First-principles data

Q: What does r2SCAN give for SrCd2Ge2 (space group I4/mmm, tetragonal)?
A: The average interband contribution to Im(ε) in the 800–2500 nm range is 17.

Q: What does r2SCAN give for MgPd3B (space group P4/mbm, tetragonal)?
A: The average interband contribution to Im(ε) in the 800–2500 nm range is 23.

Q: What does r2SCAN give for Ca2TlN (space group Cmcm, orthorhombic)?
A: The average interband contribution to Im(ε) in the 800–2500 nm range is 13.

Q: What does r2SCAN give for Ir3In2S2 (space group R-3m, rhombohedral)?
A: The average interband contribution to Im(ε) in the 800–2500 nm range is 10.